Simulation summary

| compound | space group | method | result |
|---|---|---|---|
| NaScRu2O6 | I-42m, tetragonal | SevenNet-l3i5 (machine-learned potential) | volume of the conventional unit cell (Z = 2) 226.3 Å³ |
| Mg2Zr3Ag2 | Cmmm, orthorhombic | r²SCAN | cell volume (14 atoms) 299.9 Å³ |
| SnTeS4 | Pmn21 | r2SCAN+D3(BJ) | unit cell volume (12 atoms) 287.0 Å³ |
| Hf3B5Bi | P-6m2, hexagonal | GGA-PBEsol | conventional cell volume 228.2 Å³; number of atoms in the cell 18 |
| K2Li2NpSe4 | C2/m, monoclinic | r2SCAN+rVV10 | cell volume (Z = 2) 463.5 Å³; volume per atom 25.75 Å³ |
| stannous fluoride | Fdd2, orthorhombic | r²SCAN | unit-cell volume (24 atoms) 447.6 Å³ |
| Ni2AuIn3 | Cccm, orthorhombic | GGA-PBE | unit cell volume (Z = 4) 473.8 Å³; volume per atom 19.74 Å³ |
| L12 TiIr3 | Pm-3m, cubic | PET-OMAD-S (machine-learned potential) | volume of the unit cell 56.23 Å³; number of atoms in the cell 4; volume per atom 14.06 Å³ |
| CaY6S8 | Fm-3m, cubic | r²SCAN | conventional cell volume (Z = 4) 1349 Å³ |
| MnCo2 | Fd-3m, cubic | MS0 | cell volume (Z = 8) 288.7 Å³ |
| MnUF6·3H2O | C2/c, monoclinic | r2SCAN+U | unit cell volume 690.9 Å³; number of atoms in the cell 68 |
| Zr3Ge | Cmcm, orthorhombic | GGA-PBEsol | cell volume V 328.6 Å³; number of formula units Z 4; volume per atom 20.54 Å³ |
| AgAlSi2As4 | I-4 | HSE06+D3 | volume of the conventional unit cell 342.4 Å³; number of atoms in the cell 16 |
| MgGeTi2O6 | R3, rhombohedral | r²SCAN | volume of the unit cell (hexagonal axes) 329.1 Å³; number of formula units Z 3 |
| TiPd8Sb2 | Immm, orthorhombic | r²SCAN | volume of the conventional unit cell (22 atoms) 362.8 Å³ |
| Be4Sn4P6BiSb | P1 | r²SCAN | cell volume (Z = 1) 351.3 Å³; volume per atom 21.95 Å³ |
| Ca4Cu2S3O3 | C2, monoclinic | r²SCAN | unit cell volume (Z = 2) 408.0 Å³ |
| B2 TiCo | - | PET-OMat-S (machine-learned potential) | unit cell volume (2 atoms) 26.54 Å³ |
| Mg2Ni3CoO6 | C2/m | r2SCAN+U | volume of the conventional unit cell 222.7 Å³; number of atoms in the cell 24 |
| zinc-blende aluminum arsenide | - | GGA-PBE | cell volume V (Z = 4) 187.9 Å³ |
| perovskite neodymium scandate | - | r2SCAN+D3 | volume of the conventional unit cell 257.2 Å³; number of formula units Z 4 |
| ScTaC2 | Fd-3m, cubic | PET-OMAD-S (machine-learned potential) | cell volume V (Z = 16) 732.5 Å³; volume per atom 11.45 Å³ |
| Zr(TeO3)2 | P21, monoclinic | r²SCAN | volume of the conventional unit cell (18 atoms) 294.8 Å³ |
| GaN2Cl3 | P63mc | r2SCAN+D4 | cell volume (Z = 2) 309.1 Å³ |
| UPt2Si2 | I4/mmm, tetragonal | mBEEF | volume of the unit cell 161.6 Å³; number of formula units Z 2 |
| C11H13Br2N3Ni | P-1, triclinic | r2SCAN+rVV10 | volume of the conventional unit cell 622.8 Å³; number of atoms in the cell 60; volume per atom 10.38 Å³ |
| SrCu2As2 | I4/mmm | r²SCAN | unit cell volume 189.8 Å³; number of atoms in the cell 10 |
| MnCo2B2 | Cmmm | r²SCAN | unit-cell volume (Z = 2) 92.40 Å³ |
| Pd4AgGaP | P4/mmm, tetragonal | HSE | unit cell volume (7 atoms) 106.1 Å³ |
| Ti2AgH2 | I4/mmm, tetragonal | GGA-PBEsol | volume of the conventional unit cell 107.4 Å³; number of atoms in the cell 10 |
| Ni2Po | P-3m1 | r²SCAN | conventional cell volume (Z = 4) 223.0 Å³ |
| CaBPF10 | P-62m, hexagonal | GGA-PBE | unit cell volume (Z = 3) 489.2 Å³; volume per atom 12.54 Å³ |